Simulation summary

At the r2SCAN + SOC level, S2 Si1 Sr2 Te2 (space group P21/m) shows a valence-band spin splitting of 0.00 meV, a k-linear spin-splitting coefficient of the valence band of 0.00 eV Å, a conduction band spin-splitting energy of 0.00 meV and a conduction-band spin-splitting coefficient α of 0.00 eV Å.
At the r2SCAN + SOC level, As2 Hg1 O8 Zr1 (space group C2/m) shows a valence-band spin splitting of 0.00 meV, a k-linear spin-splitting coefficient of the valence band of 0.00 eV Å, a conduction band spin-splitting energy of 0.00 meV and a conduction-band spin-splitting coefficient α of 0.00 eV Å.
According to r2SCAN + SOC, Ge1 Mg2 Se4 (space group I-42m) has a valence-band spin splitting of 24 meV, a k-linear spin-splitting coefficient of the valence band of 0.27 eV Å and a conduction band spin-splitting energy of 0.00 meV.
According to r2SCAN + SOC, Al1 Fe1 H6 K1 (space group P312) has a valence-band spin splitting of 78 meV and a conduction band spin-splitting energy of 20 meV.